Simulation summary

1. V3Cr3Ga2 in R32, (11-20) surface, ending in 2 V over 2 Ga and, on the other side, ending in V over Cr: DFT-r2SCAN average surface energy 2.27 J/m2, average tensile surface stress (τ_11 + τ_22)/2 0.3 N/m
2. cubic GdB₆(100) surface in Pm3̄m, No. 221, top layer Gd, then B and, on the other side, top layer B, then 4 B: DFT-r2SCAN average surface energy 2.55 J/m2, average tensile surface stress (τ_11 + τ_22)/2 -1.3 N/m
3. cubic ordered Mg₀.₇₅Zn₀.₂₅O(100) surface in Pm3̄m, No. 221, top layer MgZnO₂, then Mg₂O₂ and, on the other side, top layer Mg₂O₂, then MgZnO₂: DFT-r2SCAN average surface energy 1.02 J/m2, energy of occupied surface states above the valence band maximum 0.19 eV, surface LUMO depth below the bulk conduction band minimum 0.59 eV, average tensile surface stress (τ_11 + τ_22)/2 3.7 N/m
4. Zr5BN4 in I4/m, (100) surface, ending in half a plane of ZrN over ZrB and, on the other side, ending in half a plane of ZrN over ZrN, ZrN and ZrN: DFT-r2SCAN average surface energy 2.10 J/m2, average tensile surface stress (τ_11 + τ_22)/2 1.8 N/m
5. trigonal ordered HgTe₀.₂Se₀.₈(101̄1) surface in P3m1, No. 156, top layer Hg, then Se, Hg, Hg and Se and, on the other side, top layer Se, then Hg and Se: r2SCAN+rVV10 average surface energy 0.38 J/m2, average tensile surface stress (τ_11 + τ_22)/2 0.4 N/m
6. tetragonal SrHfO3 in I4/mcm, (001) surface, ending in SrO over HfO2 and, on the other side, ending in HfO2 over SrO: DFT-r2SCAN average surface energy 1.34 J/m2, energy of occupied surface states above the valence band maximum 0.86 eV, average tensile surface stress (τ_11 + τ_22)/2 0.8 N/m
7. orthorhombic DyFe₂SiC(001) surface in Cmcm, No. 63, top layer DySi, then Fe and, on the other side, top layer Fe, then C: DFT-r2SCAN average surface energy 2.44 J/m2, average tensile surface stress (τ_11 + τ_22)/2 1.1 N/m
8. cubic Y₄RhAl(100) surface in F4̄3m, No. 216, top layer 2 Al, then Y and, on the other side, top layer 2 Rh, then 2 Y: DFT-r2SCAN average surface energy 1.27 J/m2, average tensile surface stress (τ_11 + τ_22)/2 0.6 N/m